Within r2SCAN meta-GGA, tetragonal KCdCl2Br [#123] is found to have a unit cell volume (Z = 1) of 148.1 Å³.
Within DFT (PBE), GaTa [Cmmm] is found to have a unit cell volume of 67.04 Å³, a number of atoms in the cell of 4 and a volume per atom of 16.76 Å³.
SrHI [P4/nmm] was studied in r²SCAN+rVV10, where its unit cell volume (6 atoms) equals 155.2 Å³.
Within r2SCAN meta-GGA, La2PtSn4 [Amm2] is found to have a unit cell volume of 384.2 Å³ and a number of atoms in the cell of 14.
Within DFT-LDA, trigonal Ca2SF2 [#164] is found to have a unit cell volume of 82.32 Å³ and a number of atoms in the cell of 5.
Within mBEEF, L12 Ni3Fe is found to have a unit cell volume of 42.94 Å³ and a number of atoms in the cell of 4.
GdRh4In2Ge4 [I-42m] was studied in PBE+U, where its unit cell volume equals 420.2 Å³ and its number of formula units Z equals 2.
hexagonal Ni3Zn4 [#176] was studied in r2SCAN meta-GGA, where its unit cell volume equals 167.2 Å³ and its number of formula units Z equals 2.
Within PBE+D3(BJ), trigonal TaMoSe3S [#156] is found to have a unit cell volume of 119.3 Å³ and a number of formula units Z of 1.
Within WC, LiPdSn2 [Fm-3m] is found to have a unit cell volume of 304.1 Å³ and a number of formula units Z of 4.
Within r2SCAN meta-GGA, monoclinic Sc3Hf2ZrP6 [#12] is found to have a unit cell volume (Z = 2) of 440.5 Å³ and a volume per atom of 18.35 Å³.
Within MACE-MPA-0 (machine-learned potential), tetragonal CuZn2GaTe4 [#121] is found to have a unit cell volume of 466.6 Å³, a number of formula units Z of 2 and a volume per atom of 29.16 Å³.